First-principles data

crystal & symmetry & functional & remark & result \\
\hline
Co1 Fe2 Se4 & Cmcm & DFT-r2SCAN & - & unit cell volume 666.7 Å³; number of atoms in the cell 28 \\
Al1 As4 B2 Ga1 & Amm2 & optB86b-vdW & - & volume of the unit cell 293.0 Å³; number of formula units Z 2; volume per atom 18.32 Å³ \\
As2 B1 Ga1 & R3m & DFT-r2SCAN & - & volume of the conventional unit cell (hexagonal axes, 24 atoms) 434.8 Å³ \\
NaLi2Bi & P-3m1 & r2SCAN+rVV10 & - & cell volume 190.2 Å³; number of formula units Z 2 \\
B1 N2 O3 Y3 & P$\bar{6}$m2 & DFT-r2SCAN & - & conventional cell volume 133.3 Å³; number of atoms in the cell 9 \\
Sr2ZnNAs & P21/m & PET-MAD-S 1.6 (machine-learned potential) & - & unit-cell volume 226.0 Å³; number of formula units Z 2; volume per atom 22.60 Å³ \\
Cr4BeB4 & C2/m & DFT-r2SCAN & - & cell volume 148.3 Å³; number of atoms in the cell 18 \\
Ge1 In2 O7 Si1 & Pm & SevenNet-0 (machine-learned potential) & - & volume of the conventional unit cell (Z = 2) 279.4 Å³; volume per atom 12.70 Å³ \\
Cs1 In1 Te2 & I4/mcm & r2SCAN+rVV10 & - & cell volume V 621.4 Å³; number of formula units Z 4; volume per atom 38.84 Å³ \\
Ba2 Ca1 S1 Se3 Sr1 & Pm & DFT-HSE06 & - & conventional cell volume 252.0 Å³; number of atoms in the cell 8 \\
Cd1 Hg3 Te4 & P$\bar{4}$3m & MACE-MPA-0 (machine-learned potential) & - & conventional cell volume (8 atoms) 295.6 Å³; volume per atom 36.95 Å³ \\
Ga1 Hf1 Pd2 & Fm$\bar{3}$m & DFT (LDA) & - & conventional cell volume (16 atoms) 248.2 Å³ \\
Bi4 S5 Se1 & Pm & vdW-DF-C09 & - & unit cell volume 262.1 Å³; number of formula units Z 1 \\
Hf2 O8 Si1 Ti1 & I$\bar{4}$m2 & DFT-PBEsol & - & cell volume (24 atoms) 272.0 Å³ \\
Ge1 Li1 Pd1 Y1 & F$\bar{4}$3m & DFT-r2SCAN & - & cell volume (16 atoms) 273.6 Å³ \\
ZrTiGe2 & Pmma & DFT-PBE & - & unit-cell volume 142.5 Å³; number of formula units Z 2 \\
Al1 Ir4 Mn2 Tl1 & P4/mmm & PET-OMat-S (machine-learned potential) & not the ground state & unit cell volume 119.4 Å³; number of atoms in the cell 8; volume per atom 14.92 Å³ \\
As1 Ga4 N2 P1 & P3m1 & MACE-MPA-0 (machine-learned potential) & - & unit cell volume (8 atoms) 133.8 Å³ \\
Ge1 Si5 & C2/m & PET-OMat-S (machine-learned potential) & - & unit-cell volume 501.5 Å³; number of atoms in the cell 24 \\
Hf1 O3 Yb1 & Pnma & DFT-r2SCAN & - & volume of the unit cell (20 atoms) 254.0 Å³ \\
wurtzite CdS & P63mc & DFT (LDA) & - & conventional cell volume 94.71 Å³; number of formula units Z 2; volume per atom 23.68 Å³ \\
Ra1 S1 Sr1 Te1 & Cm & DFT-r2SCAN & - & unit-cell volume 1189 Å³; number of formula units Z 8; volume per atom 37.15 Å³ \\
Ca1 Ru1 Sn2 & Cmcm & DFT-r2SCAN & - & conventional cell volume (Z = 4) 357.4 Å³ \\
cubic perovskite BaNbO3 & Pm-3m & DFT (LDA) & - & volume of the conventional unit cell (Z = 1) 66.01 Å³ \\
Br4 Cl2 Cs2 S1 & I4/mmm & DFT-r2SCAN & - & cell volume (18 atoms) 600.1 Å³ \\
Ag1 Te4 Th1 Y1 & P31m & r2SCAN+D4 & - & cell volume V 741.7 Å³; number of atoms in the cell 21; volume per atom 35.32 Å³ \\
VSnS4 & P2/m & DFT (LDA) & - & unit cell volume (Z = 1) 111.9 Å³ \\
Hf5 Mg1 N6 & C2/m & DFT-r2SCAN & - & volume of the unit cell 273.1 Å³; number of formula units Z 2 \\
cubic GeTe & Fm$\bar{3}$m & r2SCAN+rVV10 & - & conventional cell volume (Z = 4) 211.8 Å³ \\
Ag2Se & Cmce & DFT-r2SCAN & - & unit-cell volume (12 atoms) 249.1 Å³; volume per atom 20.76 Å³ \\
Ge1 In1 P1 & P6$_3$mc & DFT-r2SCAN & doubtful & cell volume V 133.5 Å³; number of atoms in the cell 6 \\
Al1 Ga1 N2 & P$\bar{4}$m2 & MACE-MPA-0 (machine-learned potential) & - & cell volume 89.29 Å³; number of formula units Z 2 \\